First-principles data

According to DFT-PBEsol, rock-salt SrSe (Fm-3m) (+2.25% shear strain between [001] and [110]) has a VRH shear modulus G of 29.22 GPa, an E_VRH of 72.20 GPa, a strain energy per atom of 1.004 meV atom⁻¹, a shear component of the stress tensor of 0.482 GPa and a VRH Poisson's ratio of 0.236.
At the PET-OMAD-S (machine-learned potential) level, ilmenite-type NaNbO3 shows a VRH shear modulus G of 38.30 GPa, an E_VRH of 98.96 GPa, a single-crystal elastic constant C11 of 192.7 GPa, a single-crystal elastic constant C12 of 96.01 GPa, a single-crystal elastic constant C13 of 30.65 GPa and a single-crystal elastic constant C33 of 91.94 GPa.